Calculated properties

TiRh2Al3 (space group P4/mmm) / MACE-MPA-0 (machine-learned potential) / unit-cell volume 87.00 Å³ / number of atoms in the cell 6
Mg$_4$Rh$_6$PtAs$_6$ (space group Im-3m) / r²SCAN / unit cell volume 537.5 Å³ / number of atoms in the cell 34 / volume per atom 15.81 Å³
Cs$_4$CaCl$_6$ (space group R-3c) / r2SCAN+rVV10 / cell volume V (hexagonal axes, Z = 6) 2379 Å³
Si3Ge (space group P-4m2) / GGA-PBE / volume of the conventional unit cell 85.10 Å³ / number of formula units Z 1 / volume per atom 21.28 Å³
SrTiO$_3$ (space group P4mm) / PBEsol+U (remark: doubtful) / conventional cell volume 59.40 Å³ / number of formula units Z 1
ordered WVGe$_{1.5}$Si$_{2.5}$ (space group P4mm) / HSE / volume of the unit cell (12 atoms) 162.3 Å³
cubic Rb$_2$AgSbCl$_6$ / GGA-PBEsol / unit cell volume 1159 Å³ / number of formula units Z 4
CaZnC$_4$ (space group P6/mmm) / r2SCAN+rVV10 / cell volume V (Z = 2) 167.8 Å³
Y$_2$HgMn$_4$Te$_4$O$_{24}$ (space group P1) / r2SCAN+U / cell volume V 435.8 Å³ / number of formula units Z 1 / volume per atom 12.45 Å³
LiNbSe$_3$ (space group Cc) / r²SCAN / unit-cell volume 483.0 Å³ / number of atoms in the cell 20 / volume per atom 24.15 Å³
LiBaAlAs$_2$ (space group Fddd) / r²SCAN / conventional cell volume (80 atoms) 1887 Å³
UBeSi (space group P6$_3$/mmc) / GGA-PBE / unit cell volume 100.9 Å³ / number of atoms in the cell 6
C$_{14}$H$_{14}$Cl$_2$N$_2$O$_4$ (space group P-1) / r2SCAN+rVV10 / cell volume V (72 atoms) 717.1 Å³
FrK$_4$Br$_5$ (space group Immm) / GGA-PBEsol / conventional cell volume 766.2 Å³ / number of atoms in the cell 20 / volume per atom 38.31 Å³
Al2Ge (space group P-3m1) / optB86b-vdW / volume of the conventional unit cell 51.84 Å³ / number of formula units Z 1
Ru$_2$GaP (space group P4/mmm) / r²SCAN / unit cell volume (Z = 1) 51.52 Å³
TiNiGeSi (space group Pmn2$_1$) / GGA-PBEsol / cell volume V 107.4 Å³ / number of formula units Z 2
C$_{10}$H$_{12}$As$_2$O$_4$ (space group P-1) / HSE06+D3 / unit cell volume 314.3 Å³ / number of atoms in the cell 28
Sc$_5$SiTe$_5$ (space group C2/m) / r2SCAN+rVV10 / unit cell volume 575.3 Å³ / number of formula units Z 2
BaSr$_3$Pd$_2$O$_4$F$_4$ (space group P4mm) / r²SCAN / unit-cell volume 217.3 Å³ / number of formula units Z 1
As$_2$S$_9$ (space group R-3c) / r2SCAN+rVV10 / volume of the unit cell (hexagonal axes) 1899 Å³ / number of atoms in the cell 66
ordered Si$_{0.5}$Ge$_{0.5}$ (space group P6$_3$/mmc) / GFN1-xTB (tight binding) / unit cell volume (4 atoms) 74.35 Å³
Mo$_3$Fe (space group Pm-3n) / AM05 / cell volume V 113.4 Å³ / number of atoms in the cell 8
CaNi5H7 (space group P63mc) / r²SCAN / cell volume V 207.0 Å³ / number of atoms in the cell 26
Pd$_6$SiGe$_2$ (space group P-6) / PET-OMat-S (machine-learned potential) / cell volume V 136.3 Å³ / number of atoms in the cell 9
C$_2$H$_4$N$_2$Te$_2$ (space group P2$_1$/c) / r2SCAN+D3(BJ) / cell volume V (Z = 2) 319.1 Å³
WMg$_6$ (space group Fm-3m) / optB88-vdW / unit-cell volume (28 atoms) 615.9 Å³ / volume per atom 22.00 Å³
Mg$_3$Al$_2$S$_6$ (space group R3) / GGA-PBEsol / volume of the conventional unit cell (hexagonal axes, Z = 3) 749.2 Å³
Ni4Cu3 (space group R-3m) / r²SCAN / volume of the unit cell (hexagonal axes, 21 atoms) 228.5 Å³
ordered Sr$_{0.5}$Ca$_{0.5}$Te (space group R-3m) / GGA-PBEsol / conventional cell volume (hexagonal axes) 403.8 Å³ / number of atoms in the cell 12
Ta3W2Mo4 (space group P-3m1) / EAM (force field) / cell volume V (Z = 1) 147.7 Å³
BaSr$_3$Cu$_2$O$_4$Se$_2$ (space group I4mm) / HSE / unit cell volume 440.5 Å³ / number of formula units Z 2